Calculated properties

HfZrPtS6 [P3m1] by GLLB-SC → electron effective mass 0.69 electron masses
Zr5Si3 (10-10) [P63/mcm]/ZnS (110) [F-43m] contact by r2SCAN+rVV10 with HSE06 band edges (remark: this method failed a lab check: a barrier's change between two metals on one substrate) → electron barrier 1.03 eV, hole barrier 2.37 eV
Na2AgBi [Cmcm] by r2SCAN+rVV10 → formation energy -0.3 eV per atom
C12H8MnN6O5 [P-1, No. 2] by r2SCAN+rVV10 → field gradient Vzz (Mn) 1.36 ×10²¹ V/m², field gradient's asymmetry (Mn) 0.73, quadrupole coupling size (Mn) 10.9 MHz, highest NQR line (Mn) 3.01 MHz
Cu2FeBr6 [C2/c] by r2SCAN+U+rVV10 → calculated whole band gap of the insulating spin 1.12 eV
CaCu2P2 [P-3m1, No. 164] by GGA-PBEsol → phonon-limited resistivity at 300 K 24 μΩ cm
Ca2Pd3Ge [R-3m], (01-12) surface by r2SCAN meta-GGA → surface energy 1.0 J/m²
La2Y2CSb2 [I4/mmm] by r2SCAN+rVV10 → mean Bader basin volume (La) 26.5 Å³, mean Bader basin volume (Y) 15.7 Å³, mean Bader basin volume (C) 17.9 Å³, mean Bader basin volume (Sb) 44.8 Å³
SrAg2InF8 [P-1] by r2SCAN meta-GGA → elastic constant (C45) -2.4 GPa, elastic constant (C46) 5.3 GPa, elastic constant (C56) -1.2 GPa
BaAgSF [P4/nmm], electrons by r2SCAN+SOC → Seebeck coefficient at 300 K (doping 1e+18 per cm³) -383 μV/K, Seebeck coefficient at 300 K (doping 1e+19 per cm³) -195 μV/K, Seebeck coefficient at 300 K (doping 1e+20 per cm³) -61 μV/K
ordered TaSi0.5Ge1.5 [P3m1, No. 156] by r2SCAN meta-GGA → volume 23 Å³ per atom
Y2ZrCu4Si4 [Immm, No. 71] by r2SCAN meta-GGA → states at the Fermi level per eV per atom of its element (Y 4d) 0.39, states at the Fermi level per eV per atom of its element (Zr 4d) 0.99, states at the Fermi level per eV per atom of its element (Cu 3d) 0.082, states at the Fermi level per eV per atom of its element (Si 3p) 0.17